Calculated properties

Fe$_3$B (space group Pnma), -1% equibiaxial strain in (010)
functional: PBEsol
magnetic moment: 1.20 μB/atom

α-Al$_2$O$_3$, zinc–titanium complex (ZnAl–TiAl)
functional: HSE06
remark: shallow levels aren't counted
highest stable charge: 2 e
lowest stable charge: -2 e

CsPu(PO$_4$)$_2$ (space group P$\bar{3}$)
functional: r2SCAN
magnetisation: 0.17 T

KBaYWO$_6$ (space group F$\bar{4}$3m)
functional: PBEsol
remark: doubtful
hole mass (harmonic mean over directions): 1.617 m_e

CsSm2CuSe4 (space group Cmcm)
functional: r2SCAN
mean electronic permittivity: 6.70
mean static permittivity: 14.5
mean polar phonon: 23 meV
mean phonon: 15 meV

NdNiIn (space group P-62m)
functional: r2SCAN
permittivity at 633 nm (ε1): 1.7
permittivity at 633 nm (ε2): 25

PtAgZn2 (space group P4/mmm)
functional: r2SCAN
states at the Fermi level: 0.21 per eV per atom

Hf$_2$ZrGeO$_8$ (space group I$\bar{4}$2m)
functional: r2SCAN
energy above hull: 11 meV/atom
cohesive energy: 7.04 eV/atom
density: 8.26 g/cm³
formation energy with spin-orbit coupling: -3.287 eV/atom

TlMg$_3$Hg$_4$Cd$_8$S$_{16}$ (space group P$\bar{4}$2m)
functional: HSEsol
magnetic moment: 0.00 μB/atom

Pr$_3$Si$_6$N$_{11}$ (space group P4bm)
functional: r2SCAN
elastic constant (C11): 314 GPa
elastic constant (C12): 133 GPa
elastic constant (C13): 72.8 GPa
elastic constant (C33): 293 GPa
elastic constant (C44): 95.4 GPa
elastic constant (C66): 146 GPa

Na$_5$Ti$_2$S$_6$ (space group C2/c)
functional: r2SCAN
other spins edge below the valence band top: 1.42 eV
other spins edge above the conduction band bottom: 0.21 eV

Zr2TiSn (space group P4/mmm)
functional: SevenNet-l3i5 (machine-learned potential)
highest zone-centre vibration of the computed cell: 168.4 cm⁻¹